Computed values

formula	symmetry	system	theory	remark	result
rhombohedral Co3Ge2	R-3m	paired Co-on-Ge and Ge-on-Co antisites, charge: 0	DFT (r2SCAN)	-	site-exchange energy for two neighboring atoms 1.83 eV
triclinic ScTiPt2	P-1	-	DFT (r2SCAN)	-	largest site-resolved magnetic moment 0.48 μB; volume magnetization μ0M 0.00 T; Fermi-level spin polarization magnitude 0.00 %; energy gain of the FM state over the most stable alternative spin configuration -9 meV per magnetic atom
monoclinic Sr2La2Cr3MoO12	C2/m	-	r2SCAN+U	-	mean Bader effective charge QB of Sr 1.62 e; mean Bader effective charge QB of La 2.15 e; mean Bader effective charge QB of Cr 1.87 e; mean Bader effective charge QB of Mo 2.61 e; mean Bader effective charge QB of O -1.31 e
orthorhombic BaTiOF4	Pbcm	-	DFT (r2SCAN)	-	lattice vibrational free energy at 50 K 53 meV per atom; lattice vibrational free energy at 100 K 50 meV per atom; lattice vibrational free energy at 200 K 36 meV per atom; lattice vibrational free energy at 298 K 14 meV per atom; lattice vibrational free energy at 600 K -92 meV per atom; lattice vibrational free energy at 1000 K -290 meV per atom
Y(ClO4)3	P63/m	-	DFT (r2SCAN)	-	lattice vibrational free energy at 50 K 94 meV per atom; lattice vibrational free energy at 100 K 92 meV per atom; lattice vibrational free energy at 200 K 81 meV per atom; lattice vibrational free energy at 298 K 65 meV per atom; lattice vibrational free energy at 600 K -17 meV per atom; lattice vibrational free energy at 1000 K -176 meV per atom
hexagonal LaPt2Ag3	P6/mmm	neutral point defect V_La, vs. pure elements, 36 atoms/cell	r2SCAN+D3(BJ)+SOC	doubtful: it includes the strain energy of another functional's geometry	defect formation enthalpy ΔHf 5.4 eV
trigonal Ti4B2N3	P-3m1	(01-13) surface plane	DFT (r2SCAN)	-	work function Φ 3.4 eV
cubic Fe3Si	Fm-3m	ε_[111] = -4.5%, uniaxial	hybrid DFT (HSE06)	doubtful	strain energy per atom -39.63 meV per atom; longitudinal stress in uniaxial tension (+) or compression (−) -9.024 GPa
Ba3ZrNb4O15	P4bm	-	r2SCAN shifted to the HSE06 gap	-	static index of refraction (electronic only) 2.14; high-frequency dielectric constant 4.60; refractive index n (λ = 589 nm) 2.21; zero-frequency electronic birefringence Δn(0) 0.008; optical birefringence at 589 nm 0.014; Abbe's number 25
amorphous Al53Si28Li11Sr8 oxide	-	-	r2SCAN+rVV10	a learned potential made the glass; this method failed its lab check; its conductivities tend to be low	AF thermal conductivity at 600 K 1.24 W m-1 K-1
orthorhombic AgInTeS4	Imma	-	DFT (r2SCAN)	-	electron band mass 0.29 m_0
monoclinic TlSbH2F8	C2/m	-	r2SCAN+rVV10	-	formation enthalpy -2.2 eV per atom